[r2SCAN+rVV10 with independent particles and HSE06's gap, at long wavelengths] NdAsSe [Imm2], gap: HSE06, wavelength: 589, thickness: 500: n(0) (IPA) = 4.88, zero-frequency birefringence at the independent-particle level = 3.070